First-principles data

Within r2SCAN with spin-orbit coupling, BaPb2Bi2Sb2 [R-3m] is found to have a band gap by r2SCAN with spin-orbit coupling of 0.15 eV.